First-principles data

Formula & Symmetry & System & Method & Remark & Result \\
\hline
ordered Sn0.5Ge0.5F3 & R-3, No. 148 & - & r²SCAN+rVV10 & - & average volume per atom 12.1 Å³/atom \\
Ag2SnS2Se & Cmc21, No. 36 & - & DFT (PBEsol) & - & K0 57 GPa \\
Y2CI2 & P-3m1 & neutral Y vacancy, 45-atom cell & MGGAC & doubtful: differences from other cells or methods may come from unequal k-meshes, smearings or other settings & maximum site-projected spin moment 0.363 μB \\
MgTi2(PO4)3(11-26) surface & R-3c, No. 167 & terminated by O (out of 4 O), with 2 O, O (out of P2O), 2 Ti, PO3, a half-occupied layer of Mg, 2 P (out of P2O), 3 O (out of 4 O) and O beneath, from the bulk band edges & r2SCAN meta-GGA & - & surface electron affinity 4.65 eV \\